- C6H3F3 in C2/c: rVV10 unit-cell volume (48 atoms) 511.9 Å³
- Ga2PdCuTi2 in P-6m2: DFT-PBEsol unit-cell volume 86.77 Å³, number of formula units Z 1